Simulation summary

With DFT (r2SCAN), we obtain for lithium metaborate (No. 33) a strongest infrared line between 770 and 1250 cm⁻¹ of 878 cm⁻¹, a share of the strongest infrared line between 770 and 1250 cm⁻¹ in the strength of all of 20 %, a strength of the strongest infrared line between 770 and 1250 cm⁻¹ of 667 km/mol per formula unit and a strength per volume of all the infrared lines between 770 and 1250 cm⁻¹ of 84.23 km/mol per Å³.